Computed values

Calculations on Ag2CdCl8Tl (space group P2/m) with r2SCAN+rVV10 yield a sizes of spin moments (with spin-orbit coupling, Ag) of 0.19 μB.
With r2SCAN+U, we obtain for MnO5PbPu (space group P-1) a sizes of spin moments (with spin-orbit coupling, Mn) of 3.85 μB, a sizes of spin moments (with spin-orbit coupling, Pu) of 2.21 μB and a net spin moment (with spin-orbit coupling) of 6.90 μB per formula unit.
Calculations on TiTa2Nb (space group F-43m) with DFT-r2SCAN yield a sizes of spin moments (with spin-orbit coupling, Ti) of 0.72 μB, a sizes of spin moments (with spin-orbit coupling, Ta) of 0.18 μB and a net spin moment (with spin-orbit coupling) of 1.17 μB per formula unit.
With DFT-r2SCAN, we obtain for Co2IrNb (space group P4/mmm) a sizes of spin moments (with spin-orbit coupling, Nb) of 0.29 μB, a sizes of spin moments (with spin-orbit coupling, Co) of 1.07 μB and a net spin moment (with spin-orbit coupling) of 1.61 μB per formula unit.